DFT results

r²SCAN+rVV10 gives hexagonal ordered Rb₂.₅Li₀.₅Sb (P6₃/mmc) a hole mass (in the ab plane) of 2.6 m_e and a hole mass (along c) of 5.5 m_e.

r2SCAN meta-GGA predicts that monoclinic Cu₂HgGeSe₂S₂ (C2) has a mass that the first step gives off as Se of 5.1 %.